- mullite-type Al4Bi2O9: r²SCAN Frohlich coupling (hole) 4.0, Frohlich coupling (electron) 2.0
- Fe3Al2Si3 (P-1): r²SCAN Frohlich coupling (hole) 0.26, Frohlich coupling (electron) 0.55
- monoclinic Cu2SiSe3 (No. 9): r²SCAN Frohlich coupling (hole) 0.24, Frohlich coupling (electron) 0.11
- cubic AlGa7As8 (No. 216): r²SCAN Frohlich coupling (hole) 0.16, Frohlich coupling (electron) 0.064